[r²SCAN+U] GdCrSeO6 [P-31c]: principal EFG component V_zz at the Gd site = -12.2 ×10²¹ V/m², Gd-site field-gradient asymmetry parameter = 0.00, magnitude of C_Q(Gd) = 375 MHz, maximum gadolinium nuclear quadrupole resonance (NQR) frequency = 187 MHz, principal EFG component V_zz at the Cr site = 1.64 ×10²¹ V/m², Cr-site field-gradient asymmetry parameter = 0.03
[r²SCAN+rVV10] Tl3CsTe2 [Immm]: principal EFG component V_zz at the Cs site = -3.12 ×10²¹ V/m², Cs-site field-gradient asymmetry parameter = 0.90, magnitude of C_Q(Cs) = 0.259 MHz, maximum cesium nuclear quadrupole resonance (NQR) frequency = 0.051 MHz